Simulation summary

Q: What does DFT (r2SCAN) give for monoclinic Ni2Rh6Pd in C2/m?
A: The total magnetic moment is 5.12 μB/formula unit.

Task: estimate the DFT (r2SCAN) result for tetragonal Ga2Ge2Te in I41/amd.
Answer: total magnetic moment 0.00 μB/formula unit

Task: estimate the SCAN result for hexagonal InFeO3 in P63/mmc (remark: other calculations of this phase find no net moment).
Answer: total magnetic moment 4.87 μB/formula unit

Task: estimate the DFT (r2SCAN) result for tetragonal SrLa2Au in P4mm.
Answer: total magnetic moment 1.38 μB/formula unit

Q: What does DFT (r2SCAN) give for orthorhombic V2Pd6Zn in Fmmm?
A: The total magnetic moment is 0.00 μB/formula unit.

Task: estimate the DFT-PBE result for tetragonal barium hydride bromide in P4/nmm.
Answer: total magnetic moment 0.00 μB/formula unit

Q: What does MS-PBEl give for hexagonal Fe3Sn in P63/mmc?
A: The total magnetic moment is 7.08 μB/formula unit.

Task: estimate the DFT (r2SCAN) result for cubic SrSi2S5 in Fd-3m.
Answer: total magnetic moment 0.00 μB/formula unit

Q: What does vdW-DF-cx give for tetragonal bismuth orthoarsenate in I41/amd?
A: The total magnetic moment is 0.00 μB/formula unit.

Task: estimate the optB88-vdW+SOC result for orthorhombic CeNiMg3Al in Cmcm (remark: another spin order may be lower).
Answer: total magnetic moment 0.74 μB/formula unit

Q: What does DFT (r2SCAN) give for tetragonal palladium monosilicide in I4/mmm?
A: The total magnetic moment is 0.00 μB/formula unit.

Q: What does DFT (r2SCAN) give for Sr2Rh3Pb2 in R-3m?
A: The total magnetic moment is 0.00 μB/formula unit.

Q: What does DFT (r2SCAN) give for SrPdSi in P213?
A: The total magnetic moment is 0.00 μB/formula unit.

Task: estimate the r2SCAN-L result for orthorhombic nickel cyanamide in Cmcm.
Answer: total magnetic moment 0.00 μB/formula unit

Q: What does rSCAN give for RuRhCo2 in P3m1 (remark: another spin order may be lower)?
A: The total magnetic moment is 3.56 μB/formula unit.

Q: What does DFT (r2SCAN) give for hexagonal ThCuSi in P63/mmc?
A: The total magnetic moment is 0.5 μB/formula unit.

Q: What does hybrid DFT (HSE06) give for monoclinic MoMnF5 in C2/c?
A: The total magnetic moment is 2.00 μB/formula unit.

Task: estimate the DFT-PBE result for orthorhombic triuranium silicide in Cmcm.
Answer: total magnetic moment 0.00 μB/formula unit

Q: What does DFT (r2SCAN) give for rhombohedral chromic fluoride in R-3c?
A: The total magnetic moment is 0.00 μB/formula unit.

Q: What does WC give for tetragonal Fe4Co in I4/mmm?
A: The total magnetic moment is 11.28 μB/formula unit.

Task: estimate the optB86b-vdW result for hexagonal BaCaSn in P63/mmc.
Answer: total magnetic moment 0.00 μB/formula unit

Task: estimate the DFT (r2SCAN) result for hexagonal Ni4GaAl3 in P6/mmm.
Answer: total magnetic moment 0.00 μB/formula unit

Task: estimate the PBE+U result for Li2Mn3O7 in C2/m.
Answer: total magnetic moment 0.00 μB/formula unit

Task: estimate the DFT-PBEsol result for Nb2Fe in P42/mnm.
Answer: total magnetic moment 0.00 μB/formula unit